Task: estimate the r²SCAN result for monoclinic Ga3ZnAg2 (C2/m).
Answer: mean atoms-in-molecules (AIM) charge on Ag -0.19 e, mean atoms-in-molecules (AIM) charge on Zn 0.11 e and mean atoms-in-molecules (AIM) charge on Ga 0.09 e

Task: estimate the r2SCAN+rVV10 result for monoclinic C12H6O2Br4 (C2).
Answer: mean atoms-in-molecules (AIM) charge on C 0.09 e, mean atoms-in-molecules (AIM) charge on H 0.26 e, mean atoms-in-molecules (AIM) charge on O -1.19 e and mean atoms-in-molecules (AIM) charge on Br -0.06 e

Task: estimate the r²SCAN result for orthorhombic InIr2B (Imm2).
Answer: mean atoms-in-molecules (AIM) charge on Ir -0.47 e, mean atoms-in-molecules (AIM) charge on In 0.68 e and mean atoms-in-molecules (AIM) charge on B 0.26 e

Q: What does r2SCAN+rVV10 give for monoclinic PtBe2Br8 (C2/m)?
A: The mean atoms-in-molecules (AIM) charge on Be is 1.68 e, the mean atoms-in-molecules (AIM) charge on Pt is 0.62 e and the mean atoms-in-molecules (AIM) charge on Br is -0.50 e.

Q: What does r²SCAN give for tetragonal BiPt2Y2 (P4/mbm)?
A: The mean atoms-in-molecules (AIM) charge on Y is 1.77 e, the mean atoms-in-molecules (AIM) charge on Pt is -1.56 e and the mean atoms-in-molecules (AIM) charge on Bi is -0.43 e.

Task: estimate the r²SCAN result for monoclinic Sn4In5Sr2 (C2/m).
Answer: mean atoms-in-molecules (AIM) charge on Sr 1.36 e, mean atoms-in-molecules (AIM) charge on In -0.07 e and mean atoms-in-molecules (AIM) charge on Sn -0.59 e

Q: What does r2SCAN+rVV10 give for orthorhombic Tl2SeS2 (Cmc2_1)?
A: The mean atoms-in-molecules (AIM) charge on Tl is 0.60 e, the mean atoms-in-molecules (AIM) charge on Se is 0.13 e and the mean atoms-in-molecules (AIM) charge on S is -0.67 e.

Task: estimate the r²SCAN result for Mg2NiRhP2 (Ibam).
Answer: mean atoms-in-molecules (AIM) charge on Mg 1.63 e, mean atoms-in-molecules (AIM) charge on Ni -0.05 e, mean atoms-in-molecules (AIM) charge on Rh -0.61 e and mean atoms-in-molecules (AIM) charge on P -1.31 e

Task: estimate the r²SCAN result for monoclinic Zn2Ag4Sr3 (C2/m).
Answer: mean atoms-in-molecules (AIM) charge on Sr 1.38 e, mean atoms-in-molecules (AIM) charge on Ag -0.85 e and mean atoms-in-molecules (AIM) charge on Zn -0.37 e

Q: What does r2SCAN+rVV10 give for Nb2Br8Cl (P-1)?
A: The mean atoms-in-molecules (AIM) charge on Nb is 2.06 e, the mean atoms-in-molecules (AIM) charge on Br is -0.44 e and the mean atoms-in-molecules (AIM) charge on Cl is -0.62 e.

Q: What does r²SCAN give for monoclinic Ga3V4Hf2C3 (C2/c)?
A: The mean atoms-in-molecules (AIM) charge on Hf is 1.66 e, the mean atoms-in-molecules (AIM) charge on V is 1.19 e, the mean atoms-in-molecules (AIM) charge on Ga is -0.79 e and the mean atoms-in-molecules (AIM) charge on C is -1.90 e.

Task: estimate the r²SCAN result for hexagonal Hg4Na6Rb (P-6m2).
Answer: mean atoms-in-molecules (AIM) charge on Rb 0.66 e, mean atoms-in-molecules (AIM) charge on Na 0.73 e and mean atoms-in-molecules (AIM) charge on Hg -1.26 e